{"compound": "Ag1 In1 Sr2", "space_group": "#225", "method": "r²SCAN", "interband ε2 at 0.5 eV": 79, "interband ε2 at 0.75 eV": 18, "interband ε2 at 1 eV": 8.6, "interband ε2 at 1.25 eV": 6.3, "interband ε2 at 1.5 eV": 6.2, "interband ε2 at 2 eV": 9.8}
{"compound": "InGeS3", "space_group": "P-31m", "method": "r²SCAN+rVV10 with HSE06 band edges", "Fermi-level limit for hole doping measured upward from the top of the valence band [eV]": 0.85, "n-type pinning energy below the conduction band minimum [eV]": -0.17}
{"compound": "Au2 Ba6 Pd1", "space_group": "#58", "method": "r²SCAN", "worst-axis ρ0λ [×10⁻¹⁶ Ω m²]": 71.1}
{"compound": "Ba2 Mn1 O8 P2", "space_group": "#14", "system": "temperature: 300 K", "method": "r²SCAN+U", "median speed of heat-carrying phonons [km s⁻¹]": 1.8}
{"compound": "Bi2 Pb4 Te7", "space_group": "#166", "method": "r²SCAN+rVV10", "mean atoms-in-molecules (AIM) charge on Pb [e]": 0.76, "mean atoms-in-molecules (AIM) charge on Bi [e]": 0.79, "mean atoms-in-molecules (AIM) charge on Te [e]": -0.66}
{"compound": "C4H2Cl2N4O2", "space_group": "C2/c", "system": "C vacancy, site 8f at 0.11 0.43 0.12, in equilibrium with the phases into which the crystal would decompose", "method": "r²SCAN+rVV10 with HSE06 band edges", "midgap formation energy [eV]": 0.90}
{"compound": "MgCdTe2", "space_group": "P-4m2", "system": "Te on Cd's site", "method": "HSE", "remark": "further charges may be stable", "charge-state transition level (+2/+1) referenced to the VBM [eV]": 0.31, "charge-state transition level (+2/+1) under the CBM [eV]": 2.05, "charge-state transition level (+1/0) referenced to the VBM [eV]": 0.64, "charge-state transition level (+1/0) under the CBM [eV]": 1.72, "charge-state transition level (0/-2) referenced to the VBM [eV]": 1.71, "charge-state transition level (0/-2) under the CBM [eV]": 0.65}
{"compound": "Se2 Te4 V3", "space_group": "#156", "method": "r²SCAN+rVV10", "V–Se nearest-neighbor distance [angstrom]": 2.55, "V–Te nearest-neighbor distance [angstrom]": 2.69}
{"compound": "Cu2SnGeAs4", "space_group": "I-4", "method": "HSE", "E_form [eV atom⁻¹]": 0.0}
{"compound": "Ca2 Mg1 Rh2 Sn3", "space_group": "#8", "method": "r²SCAN", "remark": "metallic, and in good metals electrons carry most of the heat", "bulk modulus divided by modulus of rigidity": 2.01, "longitudinal acoustic velocity [km s⁻¹]": 4.31, "transverse sound velocity [km s⁻¹]": 2.36, "average speed of sound [km s⁻¹]": 2.63, "Debye temperature [K]": 279, "minimum lattice thermal conductivity [W m⁻¹ K⁻¹]": 0.64}
{"compound": "(101) B4 Ti3 surface", "space_group": "#71", "system": "B termination above Ti and B", "method": "r²SCAN", "electron work function [eV]": 5.0}
{"compound": "Al1 As1 Ga2 N2", "space_group": "#156", "system": "in the Ga2AlN2P lattice", "method": "PET-MAD-S 1.6 (machine-learned potential)", "lowest Γ-point phonon frequency excluding acoustic modes (imaginary reported as negative) [cm⁻¹]": 43.60}
{"compound": "O9 Sb2 Si3", "space_group": "#176", "system": "temperature: 300 K", "method": "r²SCAN+rVV10", "wavenumber below which vibrational modes carry 50% of the heat current [cm⁻¹]": 47, "wavenumber below which vibrational modes carry 90% of the heat current [cm⁻¹]": 183}
{"compound": "baddeleyite-type HfO2", "system": "(Sn_Hf–F_i) defect complex", "method": "HSE", "remark": "Sn_Hf–F_i(+1) can rearrange into a lower defect; Sn_Hf–F_i(+1) is lower with its parts further apart; Sn_Hf–F_i can rearrange into a lower defect; F_i(+1) can rearrange into a lower defect; F_i can rearrange into a lower defect", "complex binding energy (positive means attraction) for Fermi level at the host's own trapped hole's level [eV]": -0.01}
{"compound": "fluorite-type MnF2", "method": "r²SCAN + SOC", "magnetic anisotropy constant K [MJ/m³]": 0.20, "MCA energy [meV per magnetic atom]": 0.043}
{"compound": "Se1 Si2", "space_group": "#63", "method": "r²SCAN+rVV10", "bulk modulus B0 [GPa]": 40}